DFT results

Formula	Space group	System	Theory	Remark	Result
ZrW2O8	P213	holes	r2SCAN + spin-orbit coupling	The holes are so heavy that they may hop rather than move in bands, which the calculation assumes	Seebeck coefficient at 300 K (doping 1e+18 per cm³) 757 μV/K; Seebeck coefficient at 300 K (doping 1e+19 per cm³) 559 μV/K; Seebeck coefficient at 300 K (doping 1e+20 per cm³) 361 μV/K; Seebeck coefficient at 300 K (doping 1e+21 per cm³) 167 μV/K
hexagonal GaTe	P63/mmc	Nb substituting for Ga, 1 in 16	rVV10	doubtful: a missing or small moment may come from starting with too little spin, or none	density of states within about 0.4 eV of the Fermi level 0.185 states/eV per atom